Simulation summary

| Crystal | Space group | Method | Unit cell volume [Å³] | Number of formula units Z | Volume per atom [Å³] |
|---|---|---|---|---|---|
| Al3GaN4 | Amm2 | LDA | 173.9 | 2 | 10.87 |